DFT results

We ran r2SCAN meta-GGA on Al12Mg16Sc (I-43m) and found that its formation energy relative to the convex hull is 18 meV/atom, its cohesive energy of the solid is 2.63 eV per atom, its DOS at EF is 0.39 per eV per atom, its Sommerfeld parameter γ from the bare DOS at EF is 26.7 mJ/(mol K²) and its volumetric mass density is 2.22 g/cm^3. We ran r2SCAN meta-GGA on CGaRuSc2 (P4/mmm) and found that its formation energy relative to the convex hull is 66 meV/atom, its cohesive energy of the solid is 5.56 eV per atom, its DOS at EF is 0.48 per eV per atom, its Sommerfeld parameter γ from the bare DOS at EF is 5.65 mJ/(mol K²) and its volumetric mass density is 5.72 g/cm^3. When Al2FeIr (P4/mmm) is calculated with r2SCAN meta-GGA, the formation energy relative to the convex hull is 61 meV/atom, the cohesive energy of the solid is 5.36 eV per atom, the DOS at EF is 0.15 per eV per atom, the Sommerfeld parameter γ from the bare DOS at EF is 1.44 mJ/(mol K²), the volumetric mass density is 9.58 g/cm^3 and the ΔHf (incl. SOC) is -0.605 eV per atom. When Y7In3N2 (Cmmm) is calculated with r2SCAN meta-GGA, the formation energy relative to the convex hull is 39 meV/atom, the cohesive energy of the solid is 4.85 eV per atom, the DOS at EF is 0.39 per eV per atom, the Sommerfeld parameter γ from the bare DOS at EF is 11.2 mJ/(mol K²) and the volumetric mass density is 5.93 g/cm^3. We ran r2SCAN meta-GGA on Ga2Rh3Sc (P-3m1) and found that its formation energy relative to the convex hull is 3 meV/atom, its cohesive energy of the solid is 5.28 eV per atom, its DOS at EF is 0.24 per eV per atom, its Sommerfeld parameter γ from the bare DOS at EF is 3.42 mJ/(mol K²) and its volumetric mass density is 9.50 g/cm^3. When ZrRu3B2 (P6/mmm) is calculated with r2SCAN meta-GGA, the formation energy relative to the convex hull is 51 meV/atom, the cohesive energy of the solid is 6.66 eV per atom, the DOS at EF is 0.79 per eV per atom, the Sommerfeld parameter γ from the bare DOS at EF is 11.22 mJ/(mol K²) and the volumetric mass density is 9.16 g/cm^3. We ran r2SCAN meta-GGA on Al6CoFe5 (P2/m) and found that its formation energy relative to the convex hull is 48 meV/atom, its cohesive energy of the solid is 4.38 eV per atom, its DOS at EF is 0.48 per eV per atom, its Sommerfeld parameter γ from the bare DOS at EF is 13.6 mJ/(mol K²) and its volumetric mass density is 5.61 g/cm^3. When GaNi7Si2 (I4/mmm) is calculated with r2SCAN meta-GGA, the formation energy relative to the convex hull is 86 meV/atom, the cohesive energy of the solid is 4.83 eV per atom, the DOS at EF is 0.34 per eV per atom, the Sommerfeld parameter γ from the bare DOS at EF is 8.1 mJ/(mol K²) and the volumetric mass density is 7.63 g/cm^3. We ran r2SCAN meta-GGA on Nd2Co3Ga9 (Cmcm) and found that its formation energy relative to the convex hull is 30 meV/atom, its DOS at EF is 0.40 per eV per atom, its Sommerfeld parameter γ from the bare DOS at EF is 13.2 mJ/(mol K²) and its volumetric mass density is 8.09 g/cm^3. When Ba2EuO4 (I4/mmm) is calculated with r2SCAN meta-GGA, the formation energy relative to the convex hull is 16 meV/atom, the cohesive energy of the solid is 5.26 eV per atom, the DOS at EF is 0.15 per eV per atom, the Sommerfeld parameter γ from the bare DOS at EF is 2.52 mJ/(mol K²) and the volumetric mass density is 6.32 g/cm^3. We ran r2SCAN meta-GGA on NbNi4Ru (F-43m) and found that its formation energy relative to the convex hull is 27 meV/atom, its cohesive energy of the solid is 5.38 eV per atom, its DOS at EF is 1.13 per eV per atom, its Sommerfeld parameter γ from the bare DOS at EF is 15.96 mJ/(mol K²) and its volumetric mass density is 9.87 g/cm^3. When V3W4Cr (P4/mmm) is calculated with r2SCAN meta-GGA, the formation energy relative to the convex hull is 42 meV/atom, the cohesive energy of the solid is 6.21 eV per atom, the DOS at EF is 0.51 per eV per atom, the Sommerfeld parameter γ from the bare DOS at EF is 9.68 mJ/(mol K²), the volumetric mass density is 13.73 g/cm^3 and the ΔHf (incl. SOC) is -0.032 eV per atom. When Bi2SbSr (P4/mmm) is calculated with r²SCAN+rVV10, the formation energy relative to the convex hull is 89 meV/atom, the cohesive energy of the solid is 2.96 eV per atom, the DOS at EF is 0.46 per eV per atom, the Sommerfeld parameter γ from the bare DOS at EF is 4.36 mJ/(mol K²), the volumetric mass density is 8.49 g/cm^3 and the ΔHf (incl. SOC) is -0.501 eV per atom. We ran r2SCAN meta-GGA on Cu6FeGeS8 (F-43m) and found that its formation energy relative to the convex hull is 6 meV/atom, its cohesive energy of the solid is 3.89 eV per atom, its DOS at EF is 0.48 per eV per atom, its Sommerfeld parameter γ from the bare DOS at EF is 18.1 mJ/(mol K²) and its volumetric mass density is 4.46 g/cm^3. When Ca3La2Mg4 (P-3m1) is calculated with r2SCAN meta-GGA, the formation energy relative to the convex hull is 49 meV/atom, the cohesive energy of the solid is 2.39 eV per atom, the DOS at EF is 0.91 per eV per atom, the Sommerfeld parameter γ from the bare DOS at EF is 19.35 mJ/(mol K²) and the volumetric mass density is 2.78 g/cm^3. When YCu3Au2 (P6/mmm) is calculated with r2SCAN meta-GGA, the formation energy relative to the convex hull is 84 meV/atom, the cohesive energy of the solid is 4.15 eV per atom, the DOS at EF is 0.39 per eV per atom, the Sommerfeld parameter γ from the bare DOS at EF is 5.46 mJ/(mol K²), the volumetric mass density is 11.09 g/cm^3 and the ΔHf (incl. SOC) is -0.396 eV per atom.